DFT (r2SCAN) run on BaPd4P2 in P42/mnm finished: density of states at the Fermi level = 0.48 per eV per atom
DFT (r2SCAN) run on La₂Ge₂Si in C2/m, monoclinic finished: density of states at the Fermi level = 0.45 per eV per atom
DFT (r2SCAN) run on V₄Zn₅ in I4/mmm, tetragonal finished: density of states at the Fermi level = 0.55 per eV per atom
DFT (r2SCAN) run on YPd₅P₂ in Immm, orthorhombic finished: density of states at the Fermi level = 0.50 per eV per atom
DFT (r2SCAN) run on ScMgNb in P4/nmm finished: density of states at the Fermi level = 0.70 per eV per atom
DFT (r2SCAN) run on YScCr₂Si₂C in Cm, monoclinic finished: density of states at the Fermi level = 0.37 per eV per atom
DFT (r2SCAN) run on BaCuZnSn₂ in I4̄m2, tetragonal finished: density of states at the Fermi level = 0.33 per eV per atom
DFT (r2SCAN) run on CeNbGe₃ in P6₃/mmc, hexagonal finished: density of states at the Fermi level = 0.47 per eV per atom
DFT (r2SCAN) run on Ba₁₀Cu₅O₁₇ in P1̄, triclinic finished: density of states at the Fermi level = 0.26 per eV per atom
DFT (r2SCAN) run on LaNi2Ga5 in Immm finished: density of states at the Fermi level = 0.32 per eV per atom
DFT (r2SCAN) run on W7Mn in R-3m finished: density of states at the Fermi level = 0.48 per eV per atom
DFT (r2SCAN) run on La₆Co₂Ag in Immm, orthorhombic finished: density of states at the Fermi level = 0.79 per eV per atom
r²SCAN+U run on AgMn₂Cl₆ in P3̄1m, trigonal finished: density of states at the Fermi level = 0.50 per eV per atom
DFT (r2SCAN) run on Au₂AgGa in P4/mmm, tetragonal finished: density of states at the Fermi level = 0.26 per eV per atom
DFT (r2SCAN) run on La2Pt4Zn5 in Fmmm finished: density of states at the Fermi level = 0.37 per eV per atom
DFT (r2SCAN) run on Ti2NiPtCu2Al2 in P-4m2 finished: density of states at the Fermi level = 0.41 per eV per atom